lutetium molybdate (P-42_1m) by DFT (r2SCAN) -> V/N 16.2 Å³/atom
yttrium tantalate (P2_1) by LAK (remark: doubtful: it includes the strain energy of another functional's geometry) -> ΔE relative to P2/c 112.1 meV per atom
ReUB3 (P6_3/mmc), Zr dopant on a U site, 1 of 6 replaced by HISS -> mean density of states in a window of roughly ±0.4 eV centred on E_F 0.153 states/eV per atom
GaIn2Cd3P3Se3 (Cm), biaxially strained by +1.6% in the (010) plane by DFT (LDA) -> theoretical bandgap energy 0.16 eV